Simulation summary

WNb4Ta5 in P4/mmm was studied in r²SCAN, where its energy above hull equals 16 meV/atom, its cohesive energy equals 7.36 eV/atom, its states at Fermi level equals 1.25 per eV per atom, its unenhanced Sommerfeld coefficient equals 29.6 mJ/(mol K²), its density equals 13.63 g/cm³ and its formation energy with spin-orbit coupling equals -0.013 eV/atom. Within r²SCAN, PtSe in P42/mmc is found to have a lowest optical phonon at the zone centre (negative if imaginary) of 92.32 cm⁻¹, a mean linear thermal expansion coefficient at 300 K of 4.421 10⁻⁶/K, a mean Grüneisen parameter at 300 K of 0.820, a heat capacity at constant pressure at 300 K of 46.94 J/(mol K) and an entropy at 298.15 K of 69.46 J/(mol K).